Calculated properties

At the SG4 level, Pd2P [Fm-3m] shows a conventional cell volume of 179.5 Å³ and a number of formula units Z of 4.
At the rVV10 level, SnSe [Cmcm] shows a unit-cell volume (Z = 4) of 225.6 Å³.
According to r²SCAN, SnEu2 [P63/mmc] has a unit cell volume of 193.3 Å³ and a number of atoms in the cell of 6.
At the SevenNet-l3i5 (machine-learned potential) level, WNb3Ti2N6 [P3m1] shows a unit cell volume of 125.8 Å³ and a number of formula units Z of 1.
At the r2SCAN+rVV10 level, In2CoCuSe5 [I-42d] shows a unit-cell volume (72 atoms) of 1776 Å³.
According to PBEsol, Bi4Sc5Se [Immm] has a cell volume V (20 atoms) of 498.1 Å³.
According to PBE, L12 Ru3Nb has a unit cell volume of 59.04 Å³, a number of atoms in the cell of 4 and a volume per atom of 14.76 Å³.
According to r²SCAN, Ca4SbTe3 [Pm-3m] has a volume of the conventional unit cell (8 atoms) of 259.9 Å³.
According to HSE06, BiAu2Cs4Sb [Amm2] has a unit cell volume of 707.3 Å³, a number of atoms in the cell of 16 and a volume per atom of 44.21 Å³.
At the HSE06+D3 level, Ni3S4 [Fd-3m] (remark: D3 may have made this false) shows a cell volume V of 865.8 Å³ and a number of atoms in the cell of 56.
According to r2SCANh, Cd3Cs2Te4 [Ibam] has a unit cell volume (36 atoms) of 1417 Å³.
According to HSE06, K2S2O7 (potassium pyrosulphate) [C2] has a unit cell volume of 378.4 Å³, a number of formula units Z of 2 and a volume per atom of 17.20 Å³.
At the rigid-ion Morse (force field) level, ZnMgO2 [I-42d] shows a cell volume V of 396.0 Å³ and a number of formula units Z of 8.
According to PBE+D3(BJ), wurtzite cadmium monoxide [P63mc] has a volume of the unit cell of 65.74 Å³ and a number of formula units Z of 2.
At the HSE06 level, SnIn2Hf [I-4m2] shows a unit-cell volume (8 atoms) of 179.3 Å³.
According to SevenNet-l3i5 (machine-learned potential), Al2InSc2N5 [Immm] has a cell volume V of 216.9 Å³ and a number of formula units Z of 2.